First-principles data

| formula | space group | functional | remark | result |
|---|---|---|---|---|
| BaB2O3(OH)2 | P2/c | r²SCAN | - | effective mass of electrons at an angle of 20° to [101] 0.51 m_e; effective mass of electrons at an angle of 9° to [10−1] 0.59 m_e; electron effective mass along b 0.60 m_e |
| amorphous C91H9 at 3.464 g/cm³ | - | r2SCAN+rVV10 | a learned potential made the glass; the glass is under strong stress | vibrational specific heat (harmonic, T = 100 K) 0.0329 J/g·K; vibrational specific heat (harmonic, T = 150 K) 0.111 J/g·K; vibrational specific heat (harmonic, T = 200 K) 0.234 J/g·K; vibrational specific heat (harmonic, T = 250 K) 0.386 J/g·K; vibrational specific heat (harmonic, T = 300 K) 0.553 J/g·K; vibrational specific heat (harmonic, T = 400 K) 0.880 J/g·K |